DFT results

1. CoRh2 [P-3m1, No. 164]: DFT-r2SCAN electronic density of states at the Fermi level N(EF) 1.18 per eV per atom
2. Mn6RuPt [P4/mmm, No. 123]: DFT-r2SCAN electronic density of states at the Fermi level N(EF) 0.41 per eV per atom